## KNa3In9 [Cmce]
DFT (r2SCAN) results
⟨V_Bader⟩(K): 23.4 Å^3
⟨V_Bader⟩(Na): 10.8 Å^3
⟨V_Bader⟩(In): 34.2 Å^3

## lanthanum cerium titanium oxide (LaCe3Ti4O12) [Pm]
r2SCAN+U results
⟨V_Bader⟩(La): 17.5 Å^3
⟨V_Bader⟩(Ce): 17.1 Å^3
⟨V_Bader⟩(Ti): 7.8 Å^3
⟨V_Bader⟩(O): 12.5 Å^3

## KNb2PS10 [Pca21]
r2SCAN+rVV10 results
⟨V_Bader⟩(K): 23.5 Å^3
⟨V_Bader⟩(Nb): 12.1 Å^3
⟨V_Bader⟩(P): 9.7 Å^3
⟨V_Bader⟩(S): 26.7 Å^3

## Ag6IrCl12 [R-3]
r2SCAN+rVV10 results
⟨V_Bader⟩(Ag): 18.6 Å^3
⟨V_Bader⟩(Ir): 14.2 Å^3
⟨V_Bader⟩(Cl): 25.0 Å^3

## sodium lead indium oxide (Na3PbIn3O8) [R-3m]
DFT (r2SCAN) results
⟨V_Bader⟩(Na): 8.4 Å^3
⟨V_Bader⟩(Pb): 13.6 Å^3
⟨V_Bader⟩(In): 12.1 Å^3
⟨V_Bader⟩(O): 15.8 Å^3

## intermetallic Ta3Au4 [I4/mmm]
DFT (r2SCAN) results
⟨V_Bader⟩(Ta): 15.1 Å^3
⟨V_Bader⟩(Au): 19.2 Å^3

## Y4Sb3Te [Pmmm]
r2SCAN+rVV10 results
⟨V_Bader⟩(Y): 16.9 Å^3
⟨V_Bader⟩(Sb): 42.2 Å^3
⟨V_Bader⟩(Te): 41.0 Å^3

## barium lutetium iron oxide (BaLuFe4O7) [P21]
r2SCAN+U results
⟨V_Bader⟩(Ba): 24.0 Å^3
⟨V_Bader⟩(Lu): 12.0 Å^3
⟨V_Bader⟩(Fe): 10.8 Å^3
⟨V_Bader⟩(O): 14.1 Å^3

## pyrochlore Eu2Ru2O7
DFT (r2SCAN) results
⟨V_Bader⟩(Eu): 14.9 Å^3
⟨V_Bader⟩(Ru): 10.8 Å^3
⟨V_Bader⟩(O): 12.1 Å^3

## potassium chromium neptunium sulfide (K2Cr2NpS6) [C2/m]
DFT (r2SCAN) results
⟨V_Bader⟩(K): 21.7 Å^3
⟨V_Bader⟩(Cr): 10.0 Å^3
⟨V_Bader⟩(Np): 18.8 Å^3
⟨V_Bader⟩(S): 28.8 Å^3

## Rb4SnS4 [P-43n]
r2SCAN+rVV10 results
⟨V_Bader⟩(Rb): 30.0 Å^3
⟨V_Bader⟩(Sn): 16.7 Å^3
⟨V_Bader⟩(S): 41.0 Å^3

## intermetallic Zr2TiGa [P4/mmm]
DFT (r2SCAN) results
⟨V_Bader⟩(Zr): 19.0 Å^3
⟨V_Bader⟩(Ti): 15.8 Å^3
⟨V_Bader⟩(Ga): 24.4 Å^3

## lanthanum copper nitride (La3CuN) [P4/mbm]
r2SCAN+rVV10 results
⟨V_Bader⟩(La): 25.4 Å^3
⟨V_Bader⟩(Cu): 32.4 Å^3
⟨V_Bader⟩(N): 14.7 Å^3

## Fr2HgCl2F2 [I4/mmm]
r2SCAN+rVV10 results
⟨V_Bader⟩(Fr): 38.7 Å^3
⟨V_Bader⟩(Hg): 18.8 Å^3
⟨V_Bader⟩(Cl): 32.9 Å^3
⟨V_Bader⟩(F): 15.0 Å^3

## Sc3ZrC2S2 [P3m1]
DFT (r2SCAN) results
⟨V_Bader⟩(Sc): 9.8 Å^3
⟨V_Bader⟩(Zr): 12.4 Å^3
⟨V_Bader⟩(C): 17.4 Å^3
⟨V_Bader⟩(S): 23.0 Å^3

## RbKHfTe3 [P21/m]
r2SCAN+rVV10 results
⟨V_Bader⟩(Rb): 30.0 Å^3
⟨V_Bader⟩(K): 22.2 Å^3
⟨V_Bader⟩(Hf): 15.6 Å^3
⟨V_Bader⟩(Te): 48.5 Å^3

## intermetallic Sc3Pd7 [C2/m]
DFT (r2SCAN) results
⟨V_Bader⟩(Sc): 10.1 Å^3
⟨V_Bader⟩(Pd): 18.6 Å^3

## SrLuCuSeS2 [Cmcm]
DFT (r2SCAN) results
⟨V_Bader⟩(Sr): 19.0 Å^3
⟨V_Bader⟩(Lu): 13.8 Å^3
⟨V_Bader⟩(Cu): 13.3 Å^3
⟨V_Bader⟩(Se): 29.5 Å^3
⟨V_Bader⟩(S): 29.3 Å^3

## nickel tin arsenide (Ni3Sn2As2) [R-3m]
DFT (r2SCAN) results
⟨V_Bader⟩(Ni): 12.4 Å^3
⟨V_Bader⟩(Sn): 19.0 Å^3
⟨V_Bader⟩(As): 19.9 Å^3

## intermetallic Sc6IrAg5 [Cmmm]
DFT (r2SCAN) results
⟨V_Bader⟩(Sc): 11.6 Å^3
⟨V_Bader⟩(Ir): 30.6 Å^3
⟨V_Bader⟩(Ag): 26.3 Å^3

## Ni5GeSb [P4/mmm]
DFT (r2SCAN) results
⟨V_Bader⟩(Ni): 11.9 Å^3
⟨V_Bader⟩(Ge): 13.6 Å^3
⟨V_Bader⟩(Sb): 16.5 Å^3

## intermetallic VRh3Pt12 [P4/mmm]
DFT (r2SCAN) results
⟨V_Bader⟩(V): 9.0 Å^3
⟨V_Bader⟩(Rh): 13.5 Å^3
⟨V_Bader⟩(Pt): 15.7 Å^3

## intermetallic Hf2FeCo [Fm-3m]
DFT (r2SCAN) results
⟨V_Bader⟩(Hf): 14.0 Å^3
⟨V_Bader⟩(Fe): 17.5 Å^3
⟨V_Bader⟩(Co): 17.2 Å^3

## lanthanum vanadium nitride (La2V2N3) [C2/m]
DFT (r2SCAN) results
⟨V_Bader⟩(La): 20.9 Å^3
⟨V_Bader⟩(V): 11.4 Å^3
⟨V_Bader⟩(N): 12.8 Å^3

## vanadium selenide (V7Se12) [C2/m]
r2SCAN+rVV10 results
⟨V_Bader⟩(V): 10.2 Å^3
⟨V_Bader⟩(Se): 25.2 Å^3

## intermetallic Mg5TiIr6 [Immm]
DFT (r2SCAN) results
⟨V_Bader⟩(Mg): 4.8 Å^3
⟨V_Bader⟩(Ti): 8.5 Å^3
⟨V_Bader⟩(Ir): 24.0 Å^3

## CsU2O4F5 [Cmcm]
DFT (r2SCAN) results
⟨V_Bader⟩(Cs): 37.8 Å^3
⟨V_Bader⟩(U): 14.3 Å^3
⟨V_Bader⟩(O): 19.2 Å^3
⟨V_Bader⟩(F): 14.8 Å^3

## La2Rh4SbAs3 [P-4m2]
DFT (r2SCAN) results
⟨V_Bader⟩(La): 21.1 Å^3
⟨V_Bader⟩(Rh): 19.1 Å^3
⟨V_Bader⟩(Sb): 19.9 Å^3
⟨V_Bader⟩(As): 18.6 Å^3

## cesium rubidium potassium arsenide (Cs4RbKAs2) [P-6m2]
r2SCAN+rVV10 results
⟨V_Bader⟩(Cs): 43.0 Å^3
⟨V_Bader⟩(Rb): 32.7 Å^3
⟨V_Bader⟩(K): 27.1 Å^3
⟨V_Bader⟩(As): 57.7 Å^3

## MnTi3Sb2(PO4)6 [P1]
r2SCAN+U results
⟨V_Bader⟩(Mn): 10.5 Å^3
⟨V_Bader⟩(Ti): 7.8 Å^3
⟨V_Bader⟩(Sb): 21.4 Å^3
⟨V_Bader⟩(P): 2.9 Å^3
⟨V_Bader⟩(O): 16.1 Å^3

## vanadium tungsten fluoride (VWF6) [R-3]
r2SCAN+U results
⟨V_Bader⟩(V): 9.9 Å^3
⟨V_Bader⟩(W): 11.5 Å^3
⟨V_Bader⟩(F): 14.6 Å^3

## hexagonal TaB2
DFT (r2SCAN) results
⟨V_Bader⟩(Ta): 11.3 Å^3
⟨V_Bader⟩(B): 8.0 Å^3